| Crystal | Symmetry | Case | Functional | Result | measured |
|---|---|---|---|---|---|
| Co4O5 | P-1 | - | r²SCAN linear response | linear-response Curie–Weiss temperature Θ_CW -649 K | - |
| CrFe3O6 | C2 | transition: Curie | r²SCAN linear response | linear-response Curie–Weiss temperature Θ_CW -1207 K | - |
| Ni3Mn | P63/mmc | transition: Curie | PBE linear response | linear-response Curie–Weiss temperature Θ_CW 566 K; linear-response magnon bandwidth W 110 meV; magnon stiffness (linear response) 223 meV Å² | - |
| Fe2O3 | C2/m | transition: Curie | r²SCAN linear response | linear-response Curie–Weiss temperature Θ_CW -1671 K | Fe2O3 (hematite, R-3c): Curie-Weiss temperature = -2000 K |
| VO | Cmcm | - | r²SCAN linear response | linear-response Curie–Weiss temperature Θ_CW -1926 K | - |